Simulation summary

Crystal, Space group, Method, Unit cell volume (Z = 2) [Å³]
ScBi2AlGaN5, "Cm, No. 8", r2SCAN+D3(BJ)-ATM+SOC, 294.4